DFT results

When chrysene (C$_{18}$H$_{12}$) (at 1.5 GPa) is calculated with HSE06+D3, the longest distance from C to its first shell of neighbours is 1.440 Å and the change in volume is -9.092 %.